Simulation summary

1. Ba3Zn2Al4 (space group C2/m): r2SCAN ε″ (interband, 3 eV) 12, ε″ (interband, 5 eV) 4.8
2. Mg5In4Al (space group P4/mmm): r2SCAN ε″ (interband, 3 eV) 5.8, ε″ (interband, 5 eV) 0.87
3. Y4Pt3Zn (space group Pmm2): r2SCAN ε″ (interband, 3 eV) 11, ε″ (interband, 5 eV) 7.2
4. LaY2Ni2 (space group C2/c): r2SCAN ε″ (interband, 3 eV) 13, ε″ (interband, 5 eV) 6.1
5. Zr3Rh2Au3 (space group P-62m): r2SCAN ε″ (interband, 3 eV) 17, ε″ (interband, 5 eV) 10
6. Sc5Pd2 (space group Ibam): r2SCAN ε″ (interband, 0.5 eV) 46, ε″ (interband, 0.75 eV) 33, ε″ (interband, 1 eV) 30, ε″ (interband, 1.25 eV) 29, ε″ (interband, 1.5 eV) 25, ε″ (interband, 2 eV) 14
7. Pd3RhTe2 (space group Ibam): r2SCAN ε″ (interband, 3 eV) 11, ε″ (interband, 5 eV) 5.6
8. Ba5Mg4Ag4 (space group I4/m): r2SCAN ε″ (interband, 0.5 eV) 69, ε″ (interband, 0.75 eV) 55, ε″ (interband, 1 eV) 36, ε″ (interband, 1.25 eV) 24, ε″ (interband, 1.5 eV) 18, ε″ (interband, 2 eV) 13
9. ZrPdZn (space group Immm): r2SCAN ε″ (interband, 3 eV) 14, ε″ (interband, 5 eV) 8.6
10. CaMg3Cu2 (space group P6/mmm): r2SCAN ε″ (interband, 0.5 eV) 127, ε″ (interband, 0.75 eV) 59, ε″ (interband, 1 eV) 24, ε″ (interband, 1.25 eV) 17, ε″ (interband, 1.5 eV) 14, ε″ (interband, 2 eV) 7.6
11. YAu2Si2 (space group P4/nmm): r2SCAN ε″ (interband, 0.5 eV) 35, ε″ (interband, 0.75 eV) 22, ε″ (interband, 1 eV) 22, ε″ (interband, 1.25 eV) 23, ε″ (interband, 1.5 eV) 21, ε″ (interband, 2 eV) 27
12. Pd5Pt4Ge4 (space group I4/m): r2SCAN ε″ (interband, 3 eV) 11, ε″ (interband, 5 eV) 7.5
13. TiNbMo6 (space group Amm2): r2SCAN ε″ (interband, 0.5 eV) 89, ε″ (interband, 0.75 eV) 49, ε″ (interband, 1 eV) 42, ε″ (interband, 1.25 eV) 39, ε″ (interband, 1.5 eV) 33, ε″ (interband, 2 eV) 27
14. Ir2CuB (space group Cmcm): r2SCAN ε″ (interband, 0.5 eV) 53, ε″ (interband, 0.75 eV) 37, ε″ (interband, 1 eV) 27, ε″ (interband, 1.25 eV) 26, ε″ (interband, 1.5 eV) 23, ε″ (interband, 2 eV) 19
15. Rh3Zn (space group C2/m): r2SCAN ε″ (interband, 0.5 eV) 144, ε″ (interband, 0.75 eV) 95, ε″ (interband, 1 eV) 68, ε″ (interband, 1.25 eV) 57, ε″ (interband, 1.5 eV) 45, ε″ (interband, 2 eV) 28
16. LaPtGe3 (space group P2/m): r2SCAN ε″ (interband, 3 eV) 15, ε″ (interband, 5 eV) 9.4